Q: What does HSE06 hybrid DFT give for B₄NbTa₃ in Pm3̄m?
A: The volume of the conventional unit cell is 96.04 Å³ and the number of formula units Z is 1.

Task: estimate the vdW-DF result for AgIn₂Sn₂ in Fmm2.
Answer: unit cell volume 561.8 Å³ and number of atoms in the cell 20

Q: What does r2SCAN meta-GGA give for MnNa₃S₈V₃ in R3̄m?
A: The unit cell volume (hexagonal axes) is 853.6 Å³ and the number of atoms in the cell is 45.

Q: What does rMS-RPBEl give for CaPt₃Si₂ in P6/mmm?
A: The unit cell volume (6 atoms) is 101.4 Å³.

Q: What does r²SCAN+rVV10 give for GeNaNbO₅ in Cc?
A: The cell volume V is 406.7 Å³ and the number of atoms in the cell is 32.

Task: estimate the RPBE result for Ca2AuAlO4 in P4/mmm.
Answer: cell volume 111.1 Å³ and number of atoms in the cell 8

Task: estimate the MACE-MPA-0 (machine-learned potential) result for N₃NbTiZr in P3m1.
Answer: unit cell volume (6 atoms) 65.48 Å³ and volume per atom 10.91 Å³

Task: estimate the r2SCAN meta-GGA result for Bi₂CaPa in R3̄m.
Answer: cell volume (hexagonal axes) 407.6 Å³ and number of formula units Z 3

Q: What does HSE06 hybrid DFT give for F₆MoNi in R3̄?
A: The cell volume V (hexagonal axes) is 326.7 Å³ and the number of atoms in the cell is 24.

Q: What does DFT (PBEsol) give for O₈Si₃Ti in Cmmm?
A: The cell volume is 203.6 Å³ and the number of formula units Z is 2.

Q: What does RPBE give for Al₂BiLaO₆ in R32?
A: The cell volume V (hexagonal axes, 30 atoms) is 341.0 Å³.

Q: What does r2SCAN meta-GGA give for Mn4Be in Pm-3m?
A: The unit cell volume is 73.00 Å³ and the number of formula units Z is 1.

Task: estimate the DFT-LDA result for Fe2Si in P-3m1.
Answer: unit cell volume 61.02 Å³, number of formula units Z 2 and volume per atom 10.17 Å³

Q: What does r2SCAN meta-GGA give for LiLu(CN2)2 in Pbcn?
A: The conventional cell volume (32 atoms) is 400.3 Å³.

Q: What does SCAN+rVV10 give for V2W2Mo3 in C2/m?
A: The unit cell volume is 207.6 Å³ and the number of formula units Z is 2.

Task: estimate the MACE-MPA-0 (machine-learned potential) result for Co₄MoNi₂W in Cmmm.
Answer: unit cell volume (16 atoms) 186.6 Å³

Q: What does r2SCAN meta-GGA give for GeIrTi in P6̄2m?
A: The unit cell volume (Z = 3) is 137.0 Å³.

Q: What does r²SCAN+U give for Cu2VO3(AsO4) in Cm?
A: The unit cell volume is 273.2 Å³ and the number of atoms in the cell is 22.

Q: What does DFT (PBEsol) give for AgCl₆In₂Li₃ in C2?
A: The conventional cell volume is 535.3 Å³ and the number of atoms in the cell is 24.

Task: estimate the PET-MAD-S 1.6 (machine-learned potential) result for LaMg₅Sr₄ in P4/mmm.
Answer: unit cell volume 359.1 Å³ and number of formula units Z 1

Q: What does r²SCANh give for K3Mo10O30 in C2/m?
A: The unit cell volume (86 atoms) is 1214 Å³.

Q: What does r²SCAN+rVV10 give for CaS₃Si in P2₁2₁2₁?
A: The volume of the conventional unit cell (Z = 4) is 434.4 Å³.

Q: What does r2SCAN meta-GGA give for BaCsP in P4/nmm?
A: The volume of the unit cell (6 atoms) is 258.4 Å³.

Task: estimate the LAK result for Ge₂O₆SnZr in P4/mmm.
Answer: unit cell volume (Z = 1) 138.3 Å³ and volume per atom 13.83 Å³